Computed values

compound; space group; theory; remark; result
RuAgCo; P3m1; TM; another spin order may be lower; total spin moment 1.58 μB/formula unit
DyRhBi; F-43m; r2SCAN; 4f moments left out; magnetic moment 0.00 μB/formula unit
LaFe2Ge2; I4/mmm; r2SCAN; -; magnetic moment per formula unit 5.43 μB
KPdI3; P2/m; r2SCAN+rVV10; -; magnetic moment 0.00 μB per formula unit
LuCoGe2; Cmcm; r2SCAN; -; total magnetic moment per formula unit 0.00 μB
Mo₂O₂IBr₃; P1; r2SCAN+rVV10; "doubtful; another spin order may be lower"; magnetic moment per formula unit 2.69 μB
L21 Mn₂VAl; -; vdW-DF-cx; doubtful; magnetic moment 1.94 μB/formula unit
Hf₄CuAu₃; Pmm2; r2SCAN; the magnetic order is undecided; net magnetic moment 2.33 μB/formula unit
MnHf(BO₃)₂; C2; r2SCAN+U; -; total magnetic moment 0.00 μB per formula unit
RbCrSe2O8; P-3; PBEsol; other calculations of this phase find no net moment; magnetic moment per formula unit 3.0 μB
RbK₃Cl₄; Im3̄m; r2SCAN+rVV10; -; magnetic moment 0.00 μB per formula unit
Ba4Bi2P; C2/m; r2SCAN+rVV10; -; net moment per formula unit 0.00 μB
Lu₃Ir₃Ga₈; Immm; r2SCAN; -; total magnetic moment per formula unit 0.00 μB
L21 Pd₂TiIn; -; r2SCAN+D3; -; total magnetic moment per formula unit 0.00 μB
Na₃ReBr₈; C222; r2SCAN+rVV10; -; net moment per formula unit 2.00 μB
Y₅CoPd₄; P4/mmm; HSE06; another spin order may be lower; net magnetic moment 0.80 μB/formula unit